First-principles data

With DFT-r2SCAN, we obtain for Rh2AgSn4 (space group R-3m) (remark: metallic, and in good metals electrons carry most of the heat) a ratio of bulk modulus to shear modulus of 2.95, a speed of sound (longitudinal) of 4.00 km/s, a vt of 1.93 km/s, a vm of 2.17 km/s, a Debye temperature TD of 234 K and a κ_min of 0.57 W m-1 K-1.
With r2SCAN with HSE06 band edges, we obtain for a Cu interstitial defect in Y2C3N6 (space group No. 167) (remark: further charges may be stable) a ZPL position for hole capture by a center of charge -1 of 3.43 eV, a relaxation energy E_rel (hole capture, initial charge -1) of 1.22 eV, an avg. phonon energy (h⁺ capture at q = -1) of 47 meV, a HR factor S, lower limit (h⁺ capture, charge state -1) of 25.8, a classical activation energy for non-radiative capture of a hole by the defect with charge -1 of 1.01 eV and a PL peak position for radiative hole capture by the -1 charge state of 2.22 eV.